DFT results

La2Sn (Pnma, #62) was studied in r2SCAN meta-GGA, where its energy above the ground-state hull equals 1 meV/atom, its cohesive energy (E_coh) equals 4.45 eV per atom, its DOS(EF) equals 0.74 per eV per atom, its bare Sommerfeld coefficient equals 5.25 mJ/(mol K²), its density equals 6.73 g cm⁻³ and its ΔHf (incl. SOC) equals -0.740 eV per atom.
CuInSe3Ti (P2_1/m, #11) was studied in r2SCAN meta-GGA, where its energy above the ground-state hull equals 70 meV/atom, its cohesive energy (E_coh) equals 3.90 eV per atom, its DOS(EF) equals 0.04 per eV per atom, its bare Sommerfeld coefficient equals 0.60 mJ/(mol K²) and its density equals 5.69 g cm⁻³.
Within r2SCAN meta-GGA, GeLaNRu (P4/nmm, #129) is found to have an energy above the ground-state hull of 1 meV/atom, a cohesive energy (E_coh) of 5.63 eV per atom, a DOS(EF) of 0.32 per eV per atom, a bare Sommerfeld coefficient of 3.04 mJ/(mol K²) and a density of 7.78 g cm⁻³.
Within r2SCAN meta-GGA, AuGa2Mg8 (C2/m, #12) is found to have an energy above the ground-state hull of 35 meV/atom, a cohesive energy (E_coh) of 2.28 eV per atom, a DOS(EF) of 0.32 per eV per atom, a bare Sommerfeld coefficient of 8.4 mJ/(mol K²), a density of 3.99 g cm⁻³ and a ΔHf (incl. SOC) of -0.219 eV per atom.
AgBiMgTe3 (P2_1/m, #11) was studied in r2SCAN+rVV10, where its energy above the ground-state hull equals 96 meV/atom, its cohesive energy (E_coh) equals 2.89 eV per atom, its DOS(EF) equals 0.011 per eV per atom, its bare Sommerfeld coefficient equals 0.18 mJ/(mol K²), its density equals 6.82 g cm⁻³ and its ΔHf (incl. SOC) equals -0.348 eV per atom.
RhTaV (Amm2, #38) was studied in r2SCAN meta-GGA, where its energy above the ground-state hull equals 44 meV/atom, its cohesive energy (E_coh) equals 6.40 eV per atom, its DOS(EF) equals 0.98 per eV per atom, its bare Sommerfeld coefficient equals 6.90 mJ/(mol K²), its density equals 12.31 g cm⁻³ and its ΔHf (incl. SOC) equals -0.380 eV per atom.
Ca5Pd4In (P4/mmm) was studied in r2SCAN meta-GGA, where its energy above the ground-state hull equals 63 meV/atom, its cohesive energy (E_coh) equals 3.55 eV per atom, its DOS(EF) equals 0.41 per eV per atom, its bare Sommerfeld coefficient equals 9.6 mJ/(mol K²) and its density equals 5.40 g cm⁻³.
CoP (Cmc2_1, #36) was studied in r2SCAN meta-GGA, where its energy above the ground-state hull equals 42 meV/atom, its cohesive energy (E_coh) equals 4.52 eV per atom, its DOS(EF) equals 0.41 per eV per atom, its bare Sommerfeld coefficient equals 1.96 mJ/(mol K²) and its density equals 6.41 g cm⁻³. Measurements on CoP (MnP type, Pnma) find a density of 6.24 g/cm³.
Within r2SCAN meta-GGA, Cu4KS3 (P4/mmm, #123) is found to have an energy above the ground-state hull of 3 meV/atom, a cohesive energy (E_coh) of 3.68 eV per atom, a DOS(EF) of 0.42 per eV per atom, a bare Sommerfeld coefficient of 7.92 mJ/(mol K²) and a density of 4.68 g cm⁻³. Experiment gives it a density of 4.565 g/cm³ (tetragonal, X-ray density).
Within r2SCAN meta-GGA, FeNTi3 (Cmcm, #63) is found to have an energy above the ground-state hull of 84 meV/atom, a cohesive energy (E_coh) of 5.58 eV per atom, a DOS(EF) of 0.46 per eV per atom, a bare Sommerfeld coefficient of 5.45 mJ/(mol K²) and a density of 5.61 g cm⁻³.
Within r2SCAN meta-GGA, B6Ba7InO18 (R-3, #148) is found to have an energy above the ground-state hull of 9 meV/atom, a cohesive energy (E_coh) of 6.15 eV per atom, a DOS(EF) of 0.38 per eV per atom, a bare Sommerfeld coefficient of 28.8 mJ/(mol K²) and a density of 4.93 g cm⁻³.
Within r2SCAN meta-GGA, Ca2Ga3Rh4Sn (P-4m2, #115) is found to have an energy above the ground-state hull of 40 meV/atom, a cohesive energy (E_coh) of 4.49 eV per atom, a DOS(EF) of 0.46 per eV per atom, a bare Sommerfeld coefficient of 11.0 mJ/(mol K²), a density of 7.21 g cm⁻³ and a ΔHf (incl. SOC) of -0.716 eV per atom.
Within r2SCAN meta-GGA, Cu10Si3 (P63/m) is found to have an energy above the ground-state hull of 81 meV/atom, a cohesive energy (E_coh) of 4.07 eV per atom, a DOS(EF) of 0.20 per eV per atom, a bare Sommerfeld coefficient of 6.2 mJ/(mol K²) and a density of 7.74 g cm⁻³.
Within r2SCAN meta-GGA, Lu5Ir4Si10 (P4/mbm) is found to have an energy above the ground-state hull of 0.0 meV/atom, a cohesive energy (E_coh) of 6.01 eV per atom, a DOS(EF) of 0.34 per eV per atom, a bare Sommerfeld coefficient of 15.4 mJ/(mol K²), a density of 9.81 g cm⁻³ and a ΔHf (incl. SOC) of -0.914 eV per atom.
Within r2SCAN meta-GGA, Al8Hf3Sc (R3m, #160) is found to have an energy above the ground-state hull of 6 meV/atom, a cohesive energy (E_coh) of 4.83 eV per atom, a DOS(EF) of 0.37 per eV per atom, a bare Sommerfeld coefficient of 10.4 mJ/(mol K²), a density of 6.38 g cm⁻³ and a ΔHf (incl. SOC) of -0.511 eV per atom.
Within r2SCAN meta-GGA, AgZn2 (Cm, #8) is found to have an energy above the ground-state hull of 18 meV/atom, a cohesive energy (E_coh) of 1.97 eV per atom, a DOS(EF) of 0.23 per eV per atom, a bare Sommerfeld coefficient of 1.62 mJ/(mol K²) and a density of 8.71 g cm⁻³.
Within r2SCAN+rVV10, AgCl5Cs2Rb (Cmc2_1, #36) is found to have an energy above the ground-state hull of 63 meV/atom, a cohesive energy (E_coh) of 3.10 eV per atom, a DOS(EF) of 0.35 per eV per atom, a bare Sommerfeld coefficient of 7.47 mJ/(mol K²) and a density of 3.62 g cm⁻³.
AlHfPt (P-62c, #190) was studied in r2SCAN meta-GGA, where its energy above the ground-state hull equals 0.0 meV/atom, its cohesive energy (E_coh) equals 6.33 eV per atom, its DOS(EF) equals 0.56 per eV per atom, its bare Sommerfeld coefficient equals 3.96 mJ/(mol K²), its density equals 12.77 g cm⁻³ and its ΔHf (incl. SOC) equals -1.126 eV per atom.
Within r2SCAN meta-GGA, BaSrCa2 (Cmcm) is found to have an energy above the ground-state hull of 0.0 meV/atom, a cohesive energy (E_coh) of 2.01 eV per atom, a DOS(EF) of 0.62 per eV per atom, a bare Sommerfeld coefficient of 5.88 mJ/(mol K²) and a density of 2.44 g cm⁻³.
Within r2SCAN meta-GGA, GaMg3N (Pm-3m, #221) is found to have an energy above the ground-state hull of 91 meV/atom, a cohesive energy (E_coh) of 3.00 eV per atom, a DOS(EF) of 0.27 per eV per atom, a bare Sommerfeld coefficient of 3.20 mJ/(mol K²) and a density of 3.37 g cm⁻³.
Within r2SCAN meta-GGA, HfRh3Sc2Si3 (Amm2, #38) is found to have an energy above the ground-state hull of 29 meV/atom, a cohesive energy (E_coh) of 6.10 eV per atom, a DOS(EF) of 0.47 per eV per atom, a bare Sommerfeld coefficient of 9.99 mJ/(mol K²), a density of 7.79 g cm⁻³ and a ΔHf (incl. SOC) of -1.126 eV per atom.
Au6InSb2Sr (Cmcm, #63) was studied in r2SCAN meta-GGA, where its energy above the ground-state hull equals 52 meV/atom, its cohesive energy (E_coh) equals 3.30 eV per atom, its DOS(EF) equals 0.24 per eV per atom, its bare Sommerfeld coefficient equals 5.7 mJ/(mol K²), its density equals 11.45 g cm⁻³ and its ΔHf (incl. SOC) equals -0.316 eV per atom.
Within r2SCAN meta-GGA, Pd3V13 (Amm2, #38) is found to have an energy above the ground-state hull of 8 meV/atom, a cohesive energy (E_coh) of 4.69 eV per atom, a DOS(EF) of 0.82 per eV per atom, a bare Sommerfeld coefficient of 30.9 mJ/(mol K²) and a density of 7.51 g cm⁻³.
Within r2SCAN meta-GGA, B2IrN2RhY2 (P-4m2, #115) is found to have an energy above the ground-state hull of 0.0 meV/atom, a cohesive energy (E_coh) of 6.64 eV per atom, a DOS(EF) of 0.17 per eV per atom, a bare Sommerfeld coefficient of 3.28 mJ/(mol K²), a density of 8.48 g cm⁻³ and a ΔHf (incl. SOC) of -1.297 eV per atom.